DFT results

Within revTPSS, tetragonal ZrCo₂Si₂ in I4/mmm, No. 139 is found to have a ρ_calc of 6.71 g cm⁻³ and a total DOS at the Fermi energy of 0.43 per eV per atom.
The (001) surface of monoclinic FeCoGe₂ in P2₁, No. 4 was studied in r2SCAN meta-GGA, where its surface energy γ equals 1.24 J m⁻².
Within HSE06 hybrid DFT, the Va(O)-Va(O) complex in sinoite (Si₂N₂O) (remark: v_O–v_O(+4) may not be converged) is found to have a complex binding energy ((Va(O)–Va(O)) (q = +4) formed from Va(O) (q = +2) + Va(O) (q = +2), energy cost of separating the pair) of -1.82 eV.
monoclinic Y₄GeTe₂Se in P2/m, No. 10 was studied in r2SCAN+rVV10, where its minimum Y–Ge interatomic distance equals 2.83 angstrom, its minimum Y–Se interatomic distance equals 2.90 angstrom and its minimum Y–Te interatomic distance equals 3.08 angstrom.
A random alloy of As₂Te₁.₅Se₁.₅ in C2/m, No. 12 was studied in HSE06 hybrid DFT, where its energy of the lowest conduction band near the k-point (0.62, 0, −0.49) above the valence-band top equals 0.89 eV, its energy of the lowest conduction band near the k-point (0.03, 0, 0.31) above the valence-band top equals 0.91 eV, its energy of the lowest conduction band near the k-point (0.26, 0, −0.47) above the valence-band top equals 0.94 eV and its gap from the valence-band maximum to the conduction-band edge at zone-boundary k = (1, 0, 0) equals 1.04 eV.
Within r2SCAN meta-GGA, triclinic NaCa₆TiSi₄O₁₆(O₂) in P-1, No. 2 is found to have a width of the fully spin-polarized energy window below the VBM of 0.01 eV and a spin splitting between the conduction band edges of 3.07 eV.
Within MACE-MPA-0 (machine-learned potential), Mo₂GaC MAX phase in P6₃/mmc, No. 194 (-1% (0001) biaxial strain) is found to have an E(ε) − E(0) of 2.152 meV/atom and an average in-plane normal stress (+ tensile, − compressive) of -2.627 GPa.
TaIrGe in F-43m (temperature: 300, grain: 20, mass of: Ta, mass: 51.0) was studied in Boltzmann equation in r2SCAN+rVV10, with Ta's mass set to 51, where its κl,avg (T = 300 K, grain size 20 nm, BTE/r2SCAN, mass of one species altered) equals 7.07 W m⁻¹ K⁻¹.
Within r2SCAN meta-GGA, rhombohedral Sc₆IrO₁₂ in R-3, No. 148 (at 300 kelvin) is found to have a phonon frequency at 50% of cumulative κ_lat (grain size 100 nm) of 86 cm-1 and a phonon frequency at 90% of cumulative κ_lat (grain size 100 nm) of 283 cm-1.
Within HSE06 hybrid DFT, a (10-10) film of Rb₂LiCrI₆ (thickness ≈ 14 Å, indices referred to the ordered cell) is found to have a calculated band gap of 2.06 eV.
Within HSE06+BSE, tetragonal K₂TlTaSe₄ in I-42m, No. 121 (-2.4% (001) biaxial strain) is found to have a lowest direct exciton binding energy of 0.433 eV.
buetschliite (K₂Ca(CO₃)₂) was studied in HSEsol, where its formation energy per atom equals -2.14 eV per atom.
Within DFT (PBEsol), tetragonal Ca₂ZnAuN in P4/mmm, No. 123 is found to have a DOS within ~0.2 eV of EF of 0.526 states/eV per atom, a Voigt–Reuss–Hill shear modulus of 39.20 GPa, an aggregate Young's modulus Y (VRH) of 99.54 GPa, a stiffness matrix element C11 of 128.3 GPa, a stiffness matrix element C12 of 26.91 GPa and a stiffness matrix element C13 of 49.05 GPa.
Within r2SCAN meta-GGA, orthorhombic CrMnFe₁₄ in Cmmm, No. 65 is found to have an average Bader volume per Cr atom of 11.5 Å^3, an average Bader volume per Mn atom of 11.5 Å^3 and an average Bader volume per Fe atom of 12.0 Å^3.
Within GW (G0W0@r2SCAN), hexagonal perovskite BaNiO₃ is found to have a calculated band gap of 2.89 eV.
Within r2SCAN meta-GGA, orthorhombic CrFe₃ in Cmmm, No. 65 is found to have a n(Cr 3d) per atom summed over filled states of 5.2, a centroid of the occupied Cr 3d PDOS (EF = 0) of -2.23 eV, a n(Fe 3d) per atom summed over filled states of 6.8 and a centroid of the occupied Fe 3d PDOS (EF = 0) of -2.46 eV.
Within r2SCAN meta-GGA, monoclinic AgV₃O₈ in P2₁/m, No. 11 is found to have a hole mass 3° off the bc-plane normal of 3.6 m₀, a mh at 3° to [001] of 8.6 m₀ and a hole eff. mass (b direction) of 32 m₀.
cubic MnPtFeSn in F-43m, No. 216 (under an applied pressure of 4 GPa) was studied in DFT (PBEsol), where its lattice constant a equals 6.111 angstrom, its ρ_calc equals 12.36 g cm⁻³, its average nearest-neighbour interatomic distance equals 2.646 angstrom and its mean distance between the iron site and the 8 closest atoms equals 2.646 angstrom.
orthorhombic CaFeGaO₄ in Cmcm, No. 63 was studied in r2SCAN+U, where its site-averaged Fe spin moment (incl. induced contributions) equals 5 μB.
Within r2SCAN+rVV10, rhombohedral Na₃AmBr₆ in R3, No. 146 is found to have a magnetic moment on the americium atom of 5.85 μB.
Within r2SCAN meta-GGA, Sr3Ca4Sn4 in Immm is found to have a calculated direct gap Eg^dir of 0.20 eV and a calculated SOC-corrected band gap of 0.17 eV.
Within r2SCAN+U, Co2Sc2O7 in I41/a is found to have a site-averaged Co spin moment (incl. induced contributions) of 1 μB.
Within r2SCAN+rVV10, monoclinic La₆RuIr₂Cl₃ in C2/m, No. 12 is found to have a DOS at EF with SOC of 0.35 per eV per atom and a cohesive energy per atom with spin-orbit coupling (SOC) of 5.47 eV per atom.
orthorhombic Zr₃AlO in Cmcm, No. 63 was studied in r2SCAN meta-GGA, where its magnitude of the O quadrupole coupling constant equals 0.867 MHz and its O NQR frequency ν_NQR (highest line) equals 0.236 MHz.